According to LDA, Al3V3N8 (P-6, no. 174) has a volume of the conventional unit cell (Z = 1) of 169.1 Å³ and a volume per atom of 12.08 Å³. At the r2SCAN level, Th2Au (I4/mcm) shows a unit cell volume (Z = 4) of 335.6 Å³. According to MS2, In2NiSn (Fm-3m, no. 225) has a volume of the conventional unit cell of 329.1 Å³ and a number of atoms in the cell of 16. At the MS-PBEl level, Cd2Si (Fm-3m) shows a volume of the unit cell (12 atoms) of 265.3 Å³. At the r2SCAN level, NbMnPd6 (P4/mmm, no. 123) shows a unit-cell volume of 120.7 Å³ and a number of formula units Z of 1. According to MACE-MPA-0 (machine-learned potential), Cu3Sc (I4/mmm, no. 139) has a volume of the unit cell of 114.4 Å³, a number of formula units Z of 2 and a volume per atom of 14.30 Å³. At the PBE level, CdZnSiO4 (Pmma) shows a cell volume (14 atoms) of 159.3 Å³. At the PET-OMAD-S (machine-learned potential) level, SiGe7 (I-42m) shows a unit cell volume of 358.0 Å³ and a number of formula units Z of 2. According to r2SCAN, Pd3Se (Cmcm, no. 63) has a cell volume (Z = 4) of 266.6 Å³ and a volume per atom of 16.66 Å³. According to PET-OMat-S (machine-learned potential), Ir6Cd3AlGa2 (Cmmm, no. 65) has a unit-cell volume of 373.7 Å³ and a number of formula units Z of 2. At the AM05 level, monoclinic HfO2 shows a volume of the conventional unit cell (Z = 4) of 135.6 Å³ and a volume per atom of 11.30 Å³. At the PBEsol level, NbVO4 (Pmc21, no. 26) shows a unit cell volume (12 atoms) of 141.8 Å³. At the r2SCAN level, Zr2Ni2Si (C2/c, no. 15) shows a unit-cell volume (Z = 4) of 307.8 Å³ and a volume per atom of 15.39 Å³. According to PBEsol, ordered Zr0.5Ti0.5ZnSi2 (P4mm, no. 99) has a unit-cell volume (8 atoms) of 117.7 Å³. At the PET-OMat-S (machine-learned potential) level, NiCu2 (Fm-3m, no. 225) shows a cell volume of 163.0 Å³ and a number of formula units Z of 4. According to r2SCAN+U, Ba2NpMoO6 (I4/m, no. 87) has a volume of the conventional unit cell (Z = 2) of 304.8 Å³. According to PBEsol, BaPbUCoO6 (P4/nmm, no. 129) has a cell volume (20 atoms) of 287.3 Å³ and a volume per atom of 14.36 Å³. According to revPBE+D3(BJ), CO2 (Ima2) has a cell volume V of 225.7 Å³ and a number of atoms in the cell of 24. According to HSE12s, WSi (P213, no. 198) has a unit-cell volume of 113.5 Å³ and a number of atoms in the cell of 8. According to PBEsol, Cu2ZnGeSe4 (Fmm2, no. 42) has a conventional cell volume (32 atoms) of 688.2 Å³ and a volume per atom of 21.51 Å³. At the r2SCAN level, ZnIn8Sn2 (C2/m, no. 12) shows a volume of the conventional unit cell of 566.3 Å³ and a number of atoms in the cell of 22. At the CHGNet 0.3.0 (machine-learned potential) level, LaYIn2O6 (P3m1, no. 156) shows a unit-cell volume (Z = 1) of 140.4 Å³. At the PBE level, Li7Sn (R-3m) shows a unit cell volume (hexagonal axes, 24 atoms) of 446.9 Å³. At the r2SCAN+rVV10 level, Sr6(O2)7 (C2/m) shows a unit cell volume (160 atoms) of 2221 Å³ and a volume per atom of 13.88 Å³. At the r2SCAN+rVV10 level, ZnNiH3 (Pm-3m, no. 221) shows a conventional cell volume of 34.97 Å³ and a number of formula units Z of 1. According to r2SCAN, ordered TiPtGe0.75Si0.25 (Pmm2, no. 25) has a volume of the conventional unit cell of 208.2 Å³ and a number of atoms in the cell of 12. At the r2SCAN level, Pd2TeSe2 (P21/m, no. 11) shows a volume of the unit cell of 225.5 Å³ and a number of atoms in the cell of 10. At the r2SCAN+rVV10 level, CaPtBi (F-43m, no. 216) shows a cell volume of 303.4 Å³ and a number of atoms in the cell of 12. According to r2SCAN, FeRh2Zn (P4/mmm, no. 123) has a volume of the conventional unit cell of 53.24 Å³ and a number of atoms in the cell of 4. According to PBEsol, BiIn3O6 (R3) has a unit cell volume (hexagonal axes, Z = 3) of 407.8 Å³. According to LDA, VMnIrNi (Pmmm, no. 47) has a volume of the conventional unit cell of 46.44 Å³ and a number of formula units Z of 1. At the GFN1-xTB (tight binding) level, Ge2Sn3 (R3m, no. 160) shows a unit cell volume (hexagonal axes) of 881.8 Å³ and a number of formula units Z of 6.